First-principles data

* a-Ge15Sb12Se47Te26: r2SCAN+rVV10 (remark: a learned potential made the glass; this method failed its lab check; its conductivities tend to be low) Allen–Feldman (AF) thermal conductivity at T = 300 K 0.133 W/m·K, thermal diffusivity coefficient at 300 K 0.109 mm²/s
* amorphous C72H28 at 2.498 g/cm³: r2SCAN+rVV10 (remark: a learned potential made the glass; the glass is under strong stress; this method failed its lab check; its conductivities tend to be low) Allen–Feldman (AF) thermal conductivity at T = 300 K 1.73 W/m·K, thermal diffusivity coefficient at 300 K 0.889 mm²/s